| compound | space group | system | functional | remark | substitution energy E_sub [eV] |
|---|---|---|---|---|---|
| L21 TaCo2Al | - | Ta-site Sn (Sn_Ta), 1/8 substitution | r2SCAN | - | 1.66 |
| LaCuHf2N4 | Cmcm | La-site Sr (Sr_La), 1/6 substitution | PBEsol | - | 1.72 |
| Ag3PO4 | R3c | P-site Ge (Ge_P), 1/8 substitution | r²SCAN+rVV10 | - | 3.76 |
| Ni2In3 | P-3m1 | In-site Bi (Bi_In) (11-fold site), 1/18 substitution | HSE06 | - | 0.68 |
| Na3TaS4 | I-42m | Ta-site Ru (Ru_Ta), 1/5 substitution | BEEF-vdW | doubtful: it includes the strain energy of another functional's geometry | 4.32 |
| La4NS3Cl3 | P63mc | Ge substituting for N, 1 in 4 | r2SCAN | - | 6.40 |
| ordered HgSn0.5Si0.5P2 | I-4 | P-site As (As_P), 1/16 substitution | HSE06 | - | 0.05 |
| V2GaC | P63/mmc | Ge substituting for Ga, 1 in 8 | HSE06 | - | 0.10 |
| RhPt2ZnO6 | Cmmm | Pt-site Au (Au_Pt), 1/6 substitution | PET-OMat-S (machine-learned potential) | - | 1.91 |
| Sn2S3Te | Pm | Bi substituting for Sn (site 2 of 4), 1 in 8 | PET-OMat-S (machine-learned potential) | doubtful: it includes the strain energy of another functional's geometry | 0.69 |
| La2Co5B4 | Fmmm | Co-site Zn (Zn_Co) (site 2 of 3), 1/15 substitution | r²SCAN+rVV10 | - | 1.51 |
| MoO3 | Pnna | O-site N (N_O) (next to 2 Mo), 1/24 substitution | HSE06 | - | 4.86 |
| Cd2Hg3Zn2Te7 | P1 | Hg-site Au (Au_Hg) (site 3 of 3), 1/6 substitution | PET-OMAD-S+D3(BJ) (machine-learned potential) | - | 0.73 |
| Ca3Cu2 | P4/mbm | Ca-site Na (Na_Ca) (6-fold site), 1/18 substitution | PET-OMAD-S (machine-learned potential) | - | 0.78 |
| ordered Ge0.25Si0.75 | Pm | Ge-site As (As_Ge) (next to 4 Si), 1/8 substitution | LDA | doubtful: it includes the strain energy of another functional's geometry | 0.27 |
| Ba2SrTaO6 | P21/c | Sr-site K (K_Sr), 1/4 substitution | MS-B86bl | doubtful: it includes the strain energy of another functional's geometry | 4.80 |